DFT results

Task: estimate the r2SCAN, quasi-harmonic to first order, at constant pressure, with the electrons' part, if any result for cubic MnU (I2_13).
Answer: r2SCAN isobaric heat capacity at room temperature 51.2 J/(mol K)